Simulation summary

Formula  Space group  System  Functional  Result
tetragonal LaAu8Ga4  I4/mmm, #139  -  r2SCAN meta-GGA  absorption of a small sphere in water (400 to 700 nm) 19 μm²/μm³; absorption of a small sphere in water (700 to 1350 nm) 2.9 μm²/μm³
trigonal LaGa2Si2  P-3m1, #164  substitutional Sb on the Si site (SbSi), on 1 of 18 sublattice sites  HSE06 hybrid DFT  density of states within about 0.4 eV of the Fermi level 0.313 states/eV per atom
rock-salt quicklime  Fm-3m, #225  native O interstitial (O_i)  r2SCAN, against HSE06's band edges  defect's donor level, below the conduction-band bottom 4.74 eV; defect's acceptor level, above the valence-band top 3.34 eV; defect's deepest level, from the nearer band edge 1.98 eV
monoclinic La2MgTcO6  C2/m, #12  -  r2SCAN shifted to the HSE06 gap  refractive index at long wavelengths 2.15; electronic permittivity 4.62; refractive index at 589 nm 2.21; birefringence at long wavelengths 0.050; birefringence at 589 nm 0.055; Abbe number 26